At the GGA-PBEsol level, LiBiS2 (space group R-3m) (-0.75% biaxial strain in the (0001) plane) (remark: without LO-TO splitting) shows a top zone-centre optical mode of 272 cm^-1.
At the r²SCAN level, KCa2InCl6 (space group No. 146) shows a mean atomic volume of 29.8 A^3/atom.
At the r²SCAN+rVV10 level, Rb2PbBi2 (space group No. 12) shows an energy above hull (E_hull) of 19 meV atom⁻¹, a crystal binding energy relative to isolated atoms of 2.37 eV atom⁻¹, a crystallographic density D_x of 6.53 g cm⁻³ and a heat of formation with spin-orbit effects included of -0.415 eV atom⁻¹.
At the r²SCAN + SOC level, ScFeIn2 (space group No. 63) shows a magnetic polarization J (spin only) of 0.31 T.
According to G0W0@r²SCAN, cubic Sc2O3 (space group Ia-3) (on the r2SCAN structure) has a calculated E_g^dir of 6.51 eV. Experimentally, it has a band gap of 5.7 eV.
According to r²SCAN, IrPSe (space group No. 31) has an energy above hull (E_hull) of 48 meV atom⁻¹, a crystal binding energy relative to isolated atoms of 5.06 eV atom⁻¹, a crystallographic density D_x of 9.80 g cm⁻³ and a heat of formation with spin-orbit effects included of -0.701 eV atom⁻¹. In experiments on IrPSe (pyrite type, P213), the density is 10.3 g/cm³ (298 K, ordered, X-ray density).
According to PBEsol+D3, Cd substituting for Lu in Lu2Sn2O7 (space group Fd-3m) (1 in 8) (remark: doubtful: the moment doesn't fit the electron count, so bands are partly filled on this k-mesh) has a total spin moment per cell of 0.851 Bohr magnetons and a highest spin magnetic moment among all atomic sites of 0.059 Bohr magnetons.
At the PET-OMat-S (machine-learned potential) level, ZrTaSi2 (space group Pmc21) shows an isotropic shear modulus μ (Hill approximation) of 100.5 GPa, a VRH Young's modulus of 251.0 GPa, a maximum zone-centre vibrational frequency of the computational cell of 421.4 cm^-1, a Hill-averaged Poisson ratio of 0.249, an aggregate compressional wave velocity V_P of 6.018 km s⁻¹ and a polycrystalline transverse sound velocity of 3.478 km s⁻¹.
According to r²SCAN+U, the (131) CaTi2O4-type MgCr2O4 surface (outermost layer half a layer of O, subsurface half a layer of MgO, half a layer of Cr2O, half a layer of MgO, half a layer of O and O, from the bulk band edges) has a surface electron affinity of 1.84 eV.
At the r²SCAN+rVV10 level, C15 Laves phase BaPd2 shows a magnetic moment of 0.00 μ_B/atom.
According to r²SCAN, Ti4VBi2 (space group No. 140) has a Fermi-level density of states g(E_F) in the presence of SOC of 0.86 per eV per atom.
According to r²SCAN, DyMnB4 (space group No. 55) has a maximum ρλ over the transport axes of 56.0 ×10⁻¹⁶ Ω m².
According to r²SCAN, a neutral Mg vacancy in Mg2Ir5GaB2 (space group P4/mbm) (Mg-rich) has an unrelaxed E_form of 3.41 eV and a ΔM_net of 0.0 Bohr magnetons.
At the r²SCAN+DMFT at 600 K with a fixed double counting level, ZrNbFe3Ga (space group No. 164) (double counting: fixed, bands: r2scan, kelvin: 600) shows a relative DMFT spectral weight of the magnetic ions at the poorer gap edge (taken as 0 for no gap or a gap set by a wide band) of 0.00 %.
According to r²SCAN, CaNb2O6 (space group No. 12) (-1% (001) biaxial strain) has a unit cell dimension a of 9.890 angstrom, a unit-cell edge length b of 3.778 angstrom, a unit-cell edge length c of 7.260 angstrom, a crystallographic density D_x of 4.354 g cm⁻³, a mean nearest-neighbour distance of 1.910 angstrom and a smallest first-neighbour distance of oxygen of 1.809 angstrom. Experimentally, unstrained CaNb2O6 (Pbcn) has a density of 4.72 g/cm³.
According to r²SCAN, Sr4CuTi3O12 (space group Im-3m) has an unscreened plasma frequency of 1.93 eV, an rms Fermi velocity ⟨v_F²⟩^(1/2) of 2.36 ×10⁵ m/s, a bulk resistivity × electron mean free path of 38.0 ×10⁻¹⁶ Ω m² and a degree of transport spin polarisation of 65 %.
According to HSE, K2IrTe3O12 (space group No. 12) has a largest unsigned sphere-projected magnetic moment among iridium sites of 0.50 Bohr magnetons.
According to r²SCAN, the (0001) ZrNb3C4 surface (space group No. 166) (outermost layer half a layer of Zr, subsurface C) has a surface energy of 3.68 J/m^2.
At the HSE level, La4NiBr5 (space group No. 71) shows a calculated bandgap of 0.00 eV.
According to r²SCAN, Rh2Ni3 (space group No. 166) (remark: doubtful) has an isotropic shear modulus μ (Hill approximation) of 119.1 GPa, a VRH Young's modulus of 304.9 GPa, a single-crystal elastic constant C11 of 420.0 GPa, a single-crystal elastic constant C12 of 149.3 GPa, a single-crystal elastic constant C13 of 127.5 GPa and a single-crystal elastic constant C33 of 430.6 GPa.
At the r²SCAN level, TaAu2Zn (space group P4/mmm) shows a Ta 5d PDOS per atom integrated over occupied states of 4.1, a tantalum 5d band centre (filled states only, Fermi level at zero) of -2.51 eV, an Au 5d PDOS per atom integrated over occupied states of 9.6, a gold 5d band centre (filled states only, Fermi level at zero) of -5.35 eV, a Zn 3d PDOS per atom integrated over occupied states of 10 and a zinc 3d band centre (filled states only, Fermi level at zero) of -7.82 eV.
At the r²SCAN with HSE06 band edges level, Zr on Lu's site in M'-LuTaO4 (space group P2/c) (in the growth that favours it most) shows a defect formation energy at the valence band maximum (q = +1) of -4.11 eV, a defect formation energy at the valence band maximum (q = 0) of 0.70 eV and a defect formation energy at the valence band maximum (q = -1) of 6.23 eV.
At the r²SCAN+rVV10 level, the cubic PtAl(100)/orthorhombic magnesium orthosilicate (010) interface (remark: this method failed a lab check: work of separation) shows a work of separation of 1.90 J/m^2.
According to HSE, a defect pair of Al replacing Y and Ca replacing Y in cubic Y2O3 (remark: the host may rearrange around Al_Y–Ca_Y(+1)) has a magnetic moment (q = +1) of 2 Bohr magnetons.
According to HSE, MnCr2O8 (space group No. 147) has a calculated E_g^dir of 2.91 eV.
According to GGA-PBEsol, TiRhAs (space group No. 189) has a single-crystal elastic constant C33 of 273.2 GPa, a single-crystal elastic constant C44 of 86.78 GPa, a Hill-averaged Poisson ratio of 0.322, an aggregate compressional wave velocity V_P of 5.994 km s⁻¹, a polycrystalline transverse sound velocity of 3.073 km s⁻¹ and a Θ_D (elastic) of 418.2 K.
According to r²SCAN, PbSb2O6 (space group No. 162) (at a temperature of 600 K) has a κ_lat of 2.8 W/m·K, a lattice thermal conductivity κ_l in the absence of isotopic disorder of 2.8 W/m·K, a lattice thermal conductivity at a crystallite size of 100 nm of 2.6 W/m·K, a lattice thermal diffusivity α_L of 1.1 mm²/s, a ρc_v of 2.60 MJ/(m³ K) and a specific-heat-weighted anharmonic phonon linewidth in percent of frequency of 2.7.
At the DFT-LDA level, BaO (space group No. 186) shows a frequency of the lowest Γ-point optical mode (negative values denote imaginary frequencies) of 42.28 cm^-1.
At the r²SCAN+rVV10 level, amorphous AlSiBOxNy (Al:Si:B = 64:25:11, O:N = 61:39) (remark: a learned potential made the glass) shows a harmonic c_V at 500 K of 1.02 J/(g K) and a harmonic c_V at 600 K of 1.08 J/(g K).
At the r²SCAN+U level, TiV3Sb2(PO4)6 (space group No. 1) shows an elastic constant C11 of 183 GPa, an elastic constant C12 of 77.6 GPa, an elastic constant C13 of 49.8 GPa, an elastic constant C22 of 185 GPa, an elastic constant C23 of 54.1 GPa and an elastic constant C33 of 85.5 GPa.
According to r²SCAN, HfTaN3 (space group Pnma) has a crystallographic density D_x of 12.62 g cm⁻³, an energy above the convex hull of competing phases of 68 meV atom⁻¹ and a crystal binding energy relative to isolated atoms of 7.22 eV atom⁻¹.
According to r²SCAN, Co2AlB2 (space group Cmmm) has a Co 3d PDOS per atom integrated over occupied states of 7.9, a cobalt 3d band centre (filled states only, Fermi level at zero) of -2.54 eV, an Al 3p PDOS per atom integrated over occupied states of 2.2, an aluminum 3p band centre (filled states only, Fermi level at zero) of -5.03 eV, a B 2p PDOS per atom integrated over occupied states of 2.7 and a boron 2p band centre (filled states only, Fermi level at zero) of -6.23 eV.